Within PBEsol, ordered In0.4Al0.6P0.6Sb0.4 (11-20) (space group R3m) (8.3 Å thick film) is found to have a surface energy of 0.52 J/m². Within r2SCAN, the (10-12) surface of PbAs2O6 (space group P-31m) is found to have a surface energy of 0.58 J/m². BaOs2P2 (001) (space group I4/mmm) was studied in r2SCAN, where its surface energy equals 0.74 J/m². CdMgSe3Zn (010) (space group Imm2) (6.2 Å thick film) was studied in r2SCAN+D3(BJ), where its surface energy equals 0.59 J/m². The (11-20) surface of Au3Cu (space group R-3m) (4.3 Å film) was studied in PBEsol, where its surface energy equals 1.35 J/m². Cl6LaNa3 (11-20) (space group R-3) (14.0 Å thick film) was studied in r2SCAN, where its surface energy equals 0.31 J/m². ordered ZnSiAs1.5P0.5 (30-1) (space group C2) was studied in r2SCAN, where its surface energy equals 0.85 J/m². Within r2SCAN, Ba6Cu4InLu3O10Se4 (100) (space group Cm) (remark: may be polar) is found to have a surface energy of 0.77 J/m². Within r2SCAN, Fe13Ge2 (001) (space group C2/m) is found to have a surface energy of 2.09 J/m². Within r2SCAN+rVV10, A15 AuZr3 (321) (space group Pm-3n) is found to have a surface energy of 2.14 J/m². F6InVZn (11-20) (space group P312) (5.3 Å thick film) was studied in PBEsol+U (remark: doubtful: it includes the strain energy of another functional's geometry), where its surface energy equals 0.31 J/m². Within HSE06, InNi4Sn6 (001) (space group I-42m) (9.4 Å thick film) (remark: doubtful: it includes the strain energy of another functional's geometry) is found to have a surface energy of 0.61 J/m². AgCd2GaS4 (010) (space group Cm) was studied in r2SCAN, where its surface energy equals 0.33 J/m². Within HSEsol, AlCaZn3 (100) (space group I4mm) (10.4 Å thick film) (remark: doubtful: it includes the strain energy of another functional's geometry) is found to have a surface energy of 1.06 J/m². AlP3Si (011) (space group Pnma) was studied in r2SCAN, where its surface energy equals 0.90 J/m². Within r2SCAN, CuNiY (001) (space group Pmma) (NSP calculation) is found to have a surface energy of 1.41 J/m². Within r2SCAN, La2LiNbO6 (011) (space group P2_1/c) is found to have a surface energy of 0.89 J/m². Ni2ScZr2 (01-15) (space group R-3) (NSP calculation) was studied in r2SCAN (remark: perhaps lowered by a distortion), where its surface energy equals 1.71 J/m². ordered Mg0.25Cd0.75S0.25Te0.75 (11-20) (space group P3m1) (11.1 Å thick film) was studied in HSE06, where its surface energy equals 0.17 J/m². Within PBEsol, CuHfPdPt (100) (space group I-4m2) (9.9 Å thick film) is found to have a surface energy of 2.35 J/m². manganese metasilicate (22-1) (space group C2/c) was studied in r2SCAN+U (remark: perhaps lowered by a distortion), where its surface energy equals 1.14 J/m². BaCuS3Sc (011) (space group Cmcm) was studied in r2SCAN, where its surface energy equals 0.57 J/m². Within r2SCAN, OSc4Y (150) (space group Cmcm) is found to have a surface energy of 1.24 J/m². Within r2SCAN+rVV10, ordered In0.875Al0.125P (100) (space group F-43m) is found to have a surface energy of 1.11 J/m². Within r2SCAN, 10H-zinc sulfide (21-30) (space group P6_3mc) is found to have a surface energy of 0.63 J/m². Within PBEsol, Heusler Au2InYb (211) is found to have a surface energy of 1.01 J/m². Within r2SCAN+rVV10, GeNa3Te3 (100) (space group P2_1/c) is found to have a surface energy of 0.31 J/m². NO3Ti4 (110) (space group Pm-3m) was studied in r2SCAN (remark: perhaps lowered by a distortion), where its surface energy equals 1.58 J/m². The (110) surface of ZnCrF5 (space group C2/c) was studied in r2SCAN+U, where its surface energy equals 0.51 J/m². Within r2SCAN, the (0001) surface of Ba6SrBr14 (space group R-3) is found to have a surface energy of 0.18 J/m². Within PBEsol+D3(BJ), AlAsIn2Sb2 (100) (space group I-4m2) (8.8 Å thick film) (remark: doubtful: it includes the strain energy of another functional's geometry) is found to have a surface energy of 0.77 J/m². Within HSE06, GaInO6W (100) (space group P-42_1m) (7.0 Å thick film) is found to have a surface energy of 0.86 J/m².